DFT results

Within a learned potential, quasi-harmonic to first order, at constant pressure, without any electrons' part, on a structure that the potential relaxed and DFT didn't, cubic strontium rhenium oxide Sr$_4$Re$_6$O$_{19}$ in I23 is found to have a constant-pressure heat capacity at room temperature from a machine-learning potential of 560 J/(mol K).
Within a learned potential, quasi-harmonic to first order, at constant pressure, without any electrons' part, on a structure that the potential relaxed and DFT didn't, orthorhombic scandium tantalum sulfide Sc$_3$TaS$_7$ in Cccm is found to have a constant-pressure heat capacity at room temperature from a machine-learning potential of 246 J/(mol K).